Compound	Space group	Theory	Result
tetragonal Cr2Tl3Cl7	I4/mmm	r2SCAN+U+rVV10	sizes of spin moments (with spin-orbit coupling, Cr) 3.53 μB; net spin moment (with spin-orbit coupling) 8.00 μB per formula unit
CrMnPt6	P-6m2	r2SCAN	sizes of spin moments (with spin-orbit coupling, Cr) 3.16 μB; sizes of spin moments (with spin-orbit coupling, Mn) 4.08 μB
trigonal Ta4Eu5O15	P-3m1	r2SCAN	sizes of spin moments (with spin-orbit coupling, Eu) 6.67 μB; net spin moment (with spin-orbit coupling) 6.95 μB per formula unit
Sc2HfAs2	P4/mbm	r2SCAN	sizes of spin moments (with spin-orbit coupling, Sc) 0.19 μB
trigonal SnYbTeO6	P312	r2SCAN	sizes of spin moments (with spin-orbit coupling, Yb) 0.23 μB
Tl2Cr2GeS6	C2/m	r2SCAN	sizes of spin moments (with spin-orbit coupling, Cr) 2.71 μB
Pu3Cl3F5	P-62m	r2SCAN	sizes of spin moments (with spin-orbit coupling, Pu) 4.54 μB; net spin moment (with spin-orbit coupling) 15.53 μB per formula unit
monoclinic TiPuRbBr6	C2/c	r2SCAN+U	sizes of spin moments (with spin-orbit coupling, Pu) 4.67 μB; sizes of spin moments (with spin-orbit coupling, Ti) 1.64 μB; net spin moment (with spin-orbit coupling) 6.86 μB per formula unit
NiPt4Cu3	I4/mmm	r2SCAN	sizes of spin moments (with spin-orbit coupling, Ni) 1.04 μB; sizes of spin moments (with spin-orbit coupling, Pt) 0.14 μB
hexagonal HfU3Sb5	P6_3/mcm	r2SCAN+rVV10	sizes of spin moments (with spin-orbit coupling, U) 2.39 μB
monoclinic NpCdSr2O6	P2_1/c	r2SCAN+U	sizes of spin moments (with spin-orbit coupling, Np) 0.98 μB
monoclinic UK3I2Br6	C2/m	r2SCAN+U	sizes of spin moments (with spin-orbit coupling, U) 1.22 μB; net spin moment (with spin-orbit coupling) 0.95 μB per formula unit